trigonal In2La2SiGe3 (space group P3m1, no. 156) was studied in DFT-PBEsol, where its formation enthalpy equals -0.5 eV per atom.

cubic RuTa3 (space group Pm-3n, no. 223) was studied in TPSS (remark: doubtful: it includes the strain energy of another functional's geometry), where its formation enthalpy equals -0.2 eV per atom.

orthorhombic WMg3N3 (space group Cmcm, no. 63) was studied in DFT-HSE06, where its formation enthalpy equals -0.6 eV per atom.

Within DFT-r2SCAN, T2-phase Ta5GeB2 is found to have a formation enthalpy of -0.7 eV per atom.

Within r²SCAN+rVV10, Ta2O (space group P21/c) (no spin) is found to have a formation enthalpy of -1.4 eV per atom.

monoclinic CdZnBe2Se4 (space group Pc, no. 7) was studied in WC (remark: doubtful: it includes the strain energy of another functional's geometry), where its formation enthalpy equals -0.7 eV per atom.

Within AM05, La3SnO2 (space group I4/mmm) is found to have a formation enthalpy of -2.2 eV per atom.

rhombohedral SnPd2CuAu2 (space group R3m, no. 160) was studied in DFT-r2SCAN, where its formation enthalpy equals -0.1 eV per atom.

Within DFT-r2SCAN, cubic Rh6Y2C (space group Fm-3m, no. 225) is found to have a formation enthalpy of -0.6 eV per atom.

Within DFT-r2SCAN, PdAs2O6 (space group P-31m) is found to have a formation enthalpy of -1.1 eV per atom.

tetragonal Ni2FeMn3 (space group P4/mmm, no. 123) was studied in BLYP (remark: doubtful: it includes the strain energy of another functional's geometry), where its formation enthalpy equals 0.0 eV per atom.

Within HSEsol, stannite Cu2HgGeTe4 (space group I-42m) is found to have a formation enthalpy of -0.2 eV per atom.

tetragonal ScMgSbO5 (space group P42/mmc, no. 131) was studied in r²SCAN+rVV10, where its formation enthalpy equals -2.4 eV per atom.

Sc2RhO5 (space group Cc) was studied in DFT-r2SCAN, where its formation enthalpy equals -2.7 eV per atom.

Within r²SCAN+rVV10, C12H19BO4 (space group P-1) is found to have a formation enthalpy of -0.4 eV per atom.

hexagonal KRbCs4P2 (space group P-62m, no. 189) was studied in DFT-PBEsol, where its formation enthalpy equals -0.2 eV per atom.

cubic AuSc3 (space group Pm-3n, no. 223) was studied in DFT-HSE06 (remark: doubtful: it includes the strain energy of another functional's geometry), where its formation enthalpy equals -0.4 eV per atom.

tetragonal Zr2Ge (space group P4/nmm, no. 129) was studied in DFT (LDA) (remark: doubtful: it includes the strain energy of another functional's geometry), where its formation enthalpy equals -0.7 eV per atom.

Within SevenNet-l3i5 (machine-learned potential), rhombohedral In3B2As5 (space group R3m, no. 160) is found to have a formation enthalpy of 0.2 eV per atom.

Within r²SCAN+rVV10, La2FeC (space group Immm) is found to have a formation enthalpy of -0.1 eV per atom.

Within r²SCAN+rVV10, monoclinic NpCd2Tl3Se6 (space group C2/m, no. 12) is found to have a formation enthalpy of -0.8 eV per atom.

orthorhombic Ti3Am2K2O10 (space group Fmm2, no. 42) was studied in DFT-r2SCAN, where its formation enthalpy equals -3.1 eV per atom.

Within DFT-PBEsol, tetragonal Ga2Te3 (space group I41md, no. 109) is found to have a formation enthalpy of -0.2 eV per atom. In experiments on Ga2Te3 (α, F-43m), the formation enthalpy is -239 kJ/mol, or -0.495 eV/atom.

Rb(H2SeO3)(HSeO3) (space group P212121) was studied in HSE06+D3, where its formation enthalpy equals -1.1 eV per atom.